Simulation summary

r2SCAN meta-GGA gives HgPt2I6 (space group P1) a ρ_calc of 6.33 g cm⁻³, an E_hull (compound itself excluded from the hull) of 29 meV per atom and an energy of cohesion of 2.38 eV atom⁻¹.